PaAsSe in P4/nmm, no. 129 by GGA-PBEsol => volume of the conventional unit cell (6 atoms) 128.6 Å³
BaCoO$_{2}$ in Cmcm, no. 63 by r²SCAN => volume of the conventional unit cell (16 atoms) 250.7 Å³, volume per atom 15.67 Å³
YTi$_{3}$N$_{4}$ in P6$_{3}$/mmc, no. 194 by HSE => volume of the conventional unit cell (16 atoms) 165.3 Å³, volume per atom 10.33 Å³
Ni$_{4}$GeSi in P4/mmm, no. 123 by MS0 => volume of the conventional unit cell 74.74 Å³, number of formula units Z 1
S6Sc2Tl3U in #12 by r²SCAN => volume of the conventional unit cell (Z = 2) 594.0 Å³
LuWN3 in C2/m by GGA-PBEsol => volume of the conventional unit cell 272.4 Å³, number of atoms in the cell 20, volume per atom 13.62 Å³
In$_{2}$AlAs$_{3}$ in Cmc2$_{1}$, no. 36 by GGA-PBE => volume of the conventional unit cell (Z = 4) 657.5 Å³, volume per atom 27.40 Å³
Ti$_{5}$Rh$_{3}$ in P4/mmm, no. 123 by GGA-PBEsol => volume of the conventional unit cell 118.0 Å³, number of formula units Z 1, volume per atom 14.75 Å³
Sr23CaHf4O32 in Cmmm by r²SCAN => volume of the conventional unit cell 2066 Å³, number of atoms in the cell 120
Pt$_{3}$Cu$_{2}$ in P$\bar{3}$m1, no. 164 by MS0 => volume of the conventional unit cell 67.53 Å³, number of atoms in the cell 5
Sr$_{2}$PbTiO$_{6}$ in P4/mmm, no. 123 by GGA-PBE => volume of the conventional unit cell 139.7 Å³, number of atoms in the cell 10
ordered Mg$_{0.5}$Zn$_{0.5}$Se$_{0.25}$Te$_{0.75}$ in Fmm2, no. 42 by r²SCAN => volume of the conventional unit cell (32 atoms) 937.8 Å³
ZrAuIn in F-43m by DFT-LDA => volume of the conventional unit cell 258.0 Å³, number of atoms in the cell 12
ZrPtS4 in P2/m by rev-vdW-DF2 => volume of the conventional unit cell 121.7 Å³, number of atoms in the cell 6, volume per atom 20.29 Å³
HfGeSi$_{4}$N$_{8}$ in Pm, no. 6 by MACE-MPA-0 (machine-learned potential) => volume of the conventional unit cell 165.9 Å³, number of formula units Z 1
Cu$_{8}$Al in I4/mmm, no. 139 by EAM (force field) => volume of the conventional unit cell 222.0 Å³, number of atoms in the cell 18, volume per atom 12.33 Å³